Within derived from VASP (r²SCAN) and from the RPA on formation and cohesion (on r²SCAN's orbitals), CaRh6Ge3Sb in P-6m2 is found to have an abs(ΔEf(RPA) − ΔEf(DFT)) of 0.039 eV per atom.